DFT results

1. AgV3O8 [C2/m]: r²SCAN shifted to the HSE06 gap refractive index at 589 nm (along c) 1.54, refractive index at 589 nm (perpendicular to the bc plane) 2.60, refractive index at 589 nm (along b) 2.64
2. CaCr2O6 [C2/m]: r²SCAN+U shifted to the HSE06 gap refractive index at 589 nm (along c) 2.04, refractive index at 589 nm (perpendicular to the bc plane) 2.24, refractive index at 589 nm (along b) 2.26